Computed values

Q: What does G₀W₀@r²SCAN give for Cu4Zn3Ga [Im-3m, #229]?
A: The τe at 2 eV (G₀W₀) is 27.8 fs, the G0W0 electron inelastic mean free path at 2 eV is 28.2 nm, the G0W0 electron inelastic mean free path at 5 eV is 5.9 nm, the inelastic lifetime τ of 2 eV holes in the G0W0 approximation is 15.6 fs and the hot-hole inelastic mean free path λh at 2 eV from one-shot GW is 8.9 nm.

Task: estimate the G₀W₀@r²SCAN result for CsCl-type CoGa.
Answer: τe at 2 eV (G₀W₀) 6.1 fs, G0W0 electron inelastic mean free path at 2 eV 5.0 nm, G0W0 electron inelastic mean free path at 5 eV 3.1 nm, inelastic lifetime τ of 2 eV holes in the G0W0 approximation 3.1 fs and hot-hole inelastic mean free path λh at 2 eV from one-shot GW 0.5 nm

Q: What does G₀W₀@r²SCAN give for Ga4Sn [R-3m]?
A: The τe at 2 eV (G₀W₀) is 11.0 fs, the G0W0 electron inelastic mean free path at 2 eV is 16.5 nm, the G0W0 electron inelastic mean free path at 5 eV is 3.5 nm, the inelastic lifetime τ of 2 eV holes in the G0W0 approximation is 10.8 fs and the hot-hole inelastic mean free path λh at 2 eV from one-shot GW is 13.6 nm.

Task: estimate the G₀W₀@r²SCAN result for Zr5BrCl3 [P3m1, #156] (start: r²SCAN).
Answer: τe at 2 eV (G₀W₀) 4.4 fs, G0W0 electron inelastic mean free path at 2 eV 1.7 nm, inelastic lifetime τ of 2 eV holes in the G0W0 approximation 4.8 fs, hot-hole inelastic mean free path λh at 2 eV from one-shot GW 0.6 nm and G0W0 electron inelastic mean free path at 5 eV 0.4 nm

Task: estimate the G₀W₀@r²SCAN result for Sn4Sb3 [R-3m, #166] (start: r²SCAN).
Answer: τe at 2 eV (G₀W₀) 10.8 fs, G0W0 electron inelastic mean free path at 2 eV 16.1 nm, inelastic lifetime τ of 2 eV holes in the G0W0 approximation 7.7 fs, hot-hole inelastic mean free path λh at 2 eV from one-shot GW 7.5 nm and G0W0 electron inelastic mean free path at 5 eV 2.9 nm